K5Ba3Bi4Hf4O24 [P-43m] / r2SCAN / unit cell volume 578.0 Å³ / number of atoms in the cell 40
Ti2ZrN3 [Immm] / r2SCAN / unit cell volume 125.5 Å³ / number of atoms in the cell 12